DFT results

rVV10 predicts that CoIr₂In₃ [P3̄m1, #164] (remark: another spin order may be lower) has a magnetic moment of 1.05 μB/formula unit.
r2SCAN gives Sr₂HfNbO₆ [P4/mmm, #123] a total magnetic moment of 0.00 μB/formula unit.
r2SCAN gives Ba₃Sb₂O₃ [P6₃mc, #186] a total magnetic moment of 0.00 μB per formula unit.
r2SCAN+rVV10 predicts that pyrite-type MnS₂ has a magnetic moment of 0.00 μB/formula unit.
r2SCAN predicts that In2ThF6 [P-62m] has a net moment of 0.00 μB/formula unit.
WC predicts that tetragonal perovskite SrRuO₃ [I4/mcm, #140] has a total spin moment per formula unit of 1.72 μB.
PBE gives Mg₂Co₅GeC₂ [P4/mbm, #127] a magnetic moment of 0.00 μB per formula unit.
r2SCAN gives hollandite-type AgMn₄O₈ a magnetic moment per formula unit of 0.00 μB.
LDA predicts that Ba₂PtNiSb₂ [P6̄m2, #187] has a total spin moment per formula unit of 0.00 μB.
r2SCAN+rVV10 predicts that Ho2CdSb4 [P-4m2] (remark: 4f moments left out) has a total spin moment of 0.00 μB per formula unit.
r2SCAN gives Ta₂ZnGa₅ [P4̄m2, #115] a magnetic moment per formula unit of 0.00 μB.
PBEsol predicts that ZnVAlO₄ [Imma, #74] (remark: other calculations of this phase find no net moment) has a total spin moment of 2.00 μB per formula unit.